Simulation summary

1. MgPd5Te (space group P4/mmm): DFT-r2SCAN conventional cell volume (Z = 1) 118.6 Å³, volume per atom 16.95 Å³
2. PbIBr (space group P-6m2): rev-vdW-DF2 conventional cell volume 103.6 Å³, number of atoms in the cell 3
3. Pb3Sn2S2Se3 (space group R-3m): DFT-PBE conventional cell volume (hexagonal axes) 839.0 Å³, number of formula units Z 3, volume per atom 27.97 Å³
4. W2MoO9 (space group P-3m1): DFT-PBEsol conventional cell volume 164.9 Å³, number of atoms in the cell 12
5. CrNiTe2 (space group P-3m1): SevenNet-0 (machine-learned potential) conventional cell volume 81.22 Å³, number of atoms in the cell 4, volume per atom 20.30 Å³
6. CN (space group Pnnm): DFT-PBEsol conventional cell volume (8 atoms) 49.12 Å³
7. Ti3Mo5 (space group C2/m): SevenNet-l3i5 (machine-learned potential) conventional cell volume 254.4 Å³, number of formula units Z 2
8. Ti2CoBeAl2 (space group Cmcm): DFT-r2SCAN conventional cell volume (Z = 4) 324.5 Å³